DFT results

Calculations on CaGa2 [P63/mmc] with fully quasi-harmonic phonons in HSE06 (with r²SCAN's k-mesh correction) yield a mean linear thermal expansion at 300 K in the full quasi-harmonic approximation by HSE06 of 21.3 10⁻⁶/K.